Simulation summary

Formula, Symmetry, Theory, Electronic specific heat coefficient γ calculated with r2SCAN [mJ/(mol K²)]
Pd3B, Pnma, r2SCAN with the coupling to phonons, 4.22
Tb2SeS, No. 160, r2SCAN with the coupling to phonons, 1.43